Simulation summary

## Y2GaSn (P21/m)
r²SCAN results
Ga–Sn nearest-neighbor distance: 2.77 Å
Y–Ga nearest-neighbor distance: 3.04 Å

## tetragonal Y2Ni3CuGe4 (P-4m2)
r²SCAN results
reflectivity (450 nm): 41 %
reflectivity (550 nm): 40 %
reflectivity (633 nm): 51 %
reflectivity (650 nm): 54 %

## tetragonal Ti3Pd12Ag (P4/mmm)
r²SCAN results
real part ε_1 of the complex permittivity for 633 nm light: -5.9
imaginary part of the dielectric constant at a wavelength of 633 nm: 41

## orthorhombic HOF (P212121), at 4 GPa
HSE06+D3 results
lowest zone-centre optic mode frequency (negative when imaginary): 93.97 1/cm

## Ga3O3(PO4) (R3m)
r²SCAN results
electron effective mass in the ab plane: 0.37 m₀
m_e* along c: 0.34 m₀

## delta-magnesium tetrahydroborate, conduction electrons
r2SCAN with spin–orbit coupling results
thermoelectric power (TEP) at 900 K with doping of 1e+18 per cubic centimetre: -576 μV/K
thermoelectric power (TEP) at 900 K with doping of 1e+19 per cubic centimetre: -378 μV/K
thermoelectric power (TEP) at 900 K with doping of 1e+20 per cubic centimetre: -191 μV/K

## monoclinic Ca5MnO6 (C2/m)
r2SCAN+U and HSE06 results
static ε_r: 17.4

## tetragonal Sc3Zn2Ga(110) (P4/mmm), 9.3 Å film
HSE results
remark: doubtful: it includes the strain energy of another functional's geometry
surface energy σ: 1.43 J m-2

## rhombohedral Ag4In (R-3m)
GGA-PBEsol results
ΔE_f: 0.03 eV atom⁻¹

## orthorhombic Zn2Ga3Ge5 (Pmma)
r²SCAN results
ΔE_f: 0.06 eV atom⁻¹

## La2Pd3CuP4 (P-4m2)
r²SCAN results
compression modulus: 126 GPa

## rhombohedral AcSi3 (R-3m)
r²SCAN results
average volume per atom: 21.6 A^3/atom

## tetragonal Rb2AmP4O12 (I-4)
r²SCAN results
energy above the hull (EAH): 42 meV per atom
cohesive energy per atom: 5.24 eV atom⁻¹
density: 4.06 g cm⁻³
E_form (SOC): -2.516 eV atom⁻¹

## monoclinic Ba2Ni2Ga (C2/c)
r²SCAN results
reflectivity (450 nm): 52 %
reflectivity (550 nm): 52 %
reflectivity (633 nm): 54 %
reflectivity (650 nm): 54 %

## tetragonal CaMg3SiN4 (I41/a), point defect Li(Mg), site 16f at 0.02 0.09 0.06
r2SCAN with HSE06 band edges results
remark: further charges may be stable
(0/-) CTL above the VBM: 0.82 eV
(0/-) CTL below the CBM: 2.88 eV

## orthorhombic Na2AgSb (Cmcm), temperature: 300
Boltzmann equation in PET-MAD, on a structure that the potential relaxed and DFT didn't results
average κ_L at room temperature (MLIP, BTE): 1.30 W/m·K
BTE-calculated κ_latt in the direction of easiest heat flow at room temperature (ML interatomic potential): 1.76 W/m·K
lowest principal lattice thermal conductivity (LTC) at room temperature from a phonon BTE calculation with a machine learning potential (MLP): 0.93 W/m·K
ratio of κ_L along the most conductive direction to that along the least conductive at room temperature (Boltzmann transport, ML interatomic potential): 1.90
isotropic average of κ_l at room temperature in the absence of isotopic disorder (MLFF-based Boltzmann transport calculation): 1.30 W/m·K
mean frequency-normalised phonon linewidth at room temperature from MLIP-based Boltzmann transport: 3.89 %

## monoclinic Cs2NiAs2 (C2/c), point defect Se(As), 1 in 12
GGA-PBEsol results
net μ_spin per cell: 1 μB
max. atomic spin moment m_s: 0.209 μB

## half-Heusler TaCoSn, point defect V(Ta)^{0}, Ta-rich
r²SCAN results
ΔE_f without atomic relaxation: 4.12 eV
change in net magnetisation: 1 μB

## hexagonal Ti3ZnC2 (P63/mmc)
r²SCAN results
computed energy gap: 0.00 eV

## orthorhombic Sn5Ge4Si (Imm2), +2.25% shear strain between [001] and [100]
PET-MAD-S 1.6 (machine-learned potential) results
lowest zone-centre optic mode frequency (negative when imaginary): 38.87 1/cm

## monoclinic SrPdP6 (C2/m)
r²SCAN results
single-crystal elastic constant C11: 45.1 GPa
single-crystal elastic constant C12: 41.8 GPa
single-crystal elastic constant C13: 31.8 GPa
single-crystal elastic constant C22: 119 GPa
single-crystal elastic constant C23: 58.8 GPa
single-crystal elastic constant C33: 99.5 GPa

## PbPtS3 (Pnma)
r2SCAN+rVV10 results
modulus of rigidity: 28 GPa
Young's modulus E: 71 GPa

## tetragonal ThPd3Au4(112) (P4mm)
r²SCAN results
surface energy σ: 1.06 J m-2

## tetragonal LaYSn2 (P4/mmm)
WC results
average volume per atom: 27.9 A^3/atom